{"compound": "Sr2Fe2BiPN", "space_group": "Cm", "method": "r2SCAN", "magnetic moment per formula unit [μB]": 0.21}
{"compound": "triclinic Mn4Cu3LaO12", "space_group": "P1, No. 1", "method": "r2SCAN", "magnetic moment per formula unit [μB]": 10.0}
{"compound": "hexagonal SrC3", "space_group": "P63/mmc, No. 194", "method": "r2SCAN+rVV10", "magnetic moment per formula unit [μB]": 0.00}
{"compound": "Sc3MoN4", "space_group": "I-43m", "method": "HSEsol", "magnetic moment per formula unit [μB]": 0.00}
{"compound": "trigonal Hg2V9B16", "space_group": "P-3m1, No. 164", "method": "r2SCAN", "magnetic moment per formula unit [μB]": 0.00}
{"compound": "hexagonal GaYO3", "space_group": "P63cm, No. 185", "method": "r2SCAN", "magnetic moment per formula unit [μB]": 0.00}
{"compound": "orthorhombic Pt2Ir3Gd", "space_group": "Cmmm, No. 65", "method": "PBEsol+U", "remark": "another spin order may be lower", "magnetic moment per formula unit [μB]": 6.97}
{"compound": "CuGeAsS", "space_group": "Pmn21", "method": "HSE06", "magnetic moment per formula unit [μB]": 0.00}
{"compound": "tetragonal VBeLiO4", "space_group": "I-4, No. 82", "method": "PBE0", "magnetic moment per formula unit [μB]": 0.00}
{"compound": "hexagonal OsTc3", "space_group": "P63/mmc, No. 194", "method": "r2SCAN", "magnetic moment per formula unit [μB]": 0.00}
{"compound": "rhombohedral CaGe3Se4", "space_group": "R3m, No. 160", "method": "HSEsol", "magnetic moment per formula unit [μB]": 0.00}
{"compound": "Co21Si2C6", "space_group": "Fm-3m", "method": "PBEsol", "magnetic moment per formula unit [μB]": 16.01}